Computed values

Task: estimate the HSEsol result for Cu2SiSe3 in Cc.
Answer: conventional cell volume (Z = 4) 486.7 Å³

Task: estimate the SevenNet-0+D3(BJ) (machine-learned potential) result for Bi5AsSe3Te3 in P3m1.
Answer: conventional cell volume 361.2 Å³, number of atoms in the cell 12 and volume per atom 30.10 Å³

Task: estimate the r2SCAN meta-GGA result for CuCoF6 (copper cobalt fluoride) in R-3.
Answer: conventional cell volume (hexagonal axes) 273.4 Å³, number of formula units Z 3 and volume per atom 11.39 Å³

Task: estimate the HSE06 hybrid DFT result for Cd4Hg3S6Se in R3m.
Answer: conventional cell volume (hexagonal axes, Z = 3) 1099 Å³

Task: estimate the r2SCAN meta-GGA result for Ba2HfO4 (barium hafnium oxide) in I4/mmm.
Answer: conventional cell volume 234.1 Å³ and number of formula units Z 2

Task: estimate the PET-OMAD-S (machine-learned potential) result for ZrTaNbN3 (zirconium tantalum niobium nitride) in Imm2.
Answer: conventional cell volume (12 atoms) 130.8 Å³

Q: What does DFT (PBE) give for Pb2BiTaO6 (lead bismuth tantalum oxide) in P4/mmm?
A: The conventional cell volume is 156.7 Å³ and the number of formula units Z is 1.

Task: estimate the vdW-DF-cx result for ErSeI in Pmmn.
Answer: conventional cell volume (Z = 2) 201.4 Å³

Task: estimate the r2SCAN meta-GGA result for lithium cesium chromate in P21/c.
Answer: conventional cell volume (28 atoms) 490.3 Å³

Q: What does HSE12 give for In2Ga2N3Sb in R3m?
A: The conventional cell volume (hexagonal axes) is 408.8 Å³ and the number of atoms in the cell is 24.

Task: estimate the r2SCAN+U+rVV10 result for Mn3F8 (manganese fluoride) in P21/c.
Answer: conventional cell volume (22 atoms) 286.4 Å³

Q: What does r2SCAN+D3(BJ) give for sulvanite-type copper tantalum selenide in P-43m?
A: The conventional cell volume is 176.1 Å³ and the number of atoms in the cell is 8.